Calculated properties

PET-OMat-S (machine-learned potential) predicts that Ba3SrCa2S6 (space group Cm, monoclinic) has a unit-cell volume of 698.2 Å³, a number of formula units Z of 2 and a volume per atom of 29.09 Å³.

DFT-r2SCAN predicts that Y3Mg2AlSi2O12 (space group I41/acd) has a volume of the conventional unit cell of 1770 Å³ and a number of atoms in the cell of 160.